Computed values

We ran r2SCAN+rVV10 on C38H32F2N2Si2 [P-1] and found that its principal EFG component V_zz at the N site is -10.3 ×10²¹ V/m², its EFG asymmetry (N) is 0.31, its absolute value of the nuclear quadrupole coupling constant of nitrogen is 5.07 MHz, its highest ν_NQR(N) is 4.19 MHz, its principal EFG component V_zz at the Si site is 7.00 ×10²¹ V/m² and its EFG asymmetry (Si) is 0.04. We ran r2SCAN meta-GGA on GaHf4Zn3 [Pmmm, No. 47] and found that its imaginary part of the dielectric constant due to interband transitions at 0.5 eV is 46, its imaginary part of the dielectric constant due to interband transitions at 0.75 eV is 45, its imaginary part of the dielectric constant due to interband transitions at 1 eV is 40, its imaginary part of the dielectric constant due to interband transitions at 1.25 eV is 38, its imaginary part of the dielectric constant due to interband transitions at 1.5 eV is 26 and its imaginary part of the dielectric constant due to interband transitions at 2 eV is 18. We ran r2SCAN meta-GGA on Al5Rh4Zn [P4/mmm, No. 123] and found that its ρ × λ (worst axis) is 17.1 ×10⁻¹⁶ Ω m². When Au11LaSn [C2/m, No. 12] is calculated with r2SCAN meta-GGA, the CIELAB lightness L* is 84, the CIELAB a* is 1, the CIELAB b* is 11 and the CIELAB chroma C* is 11.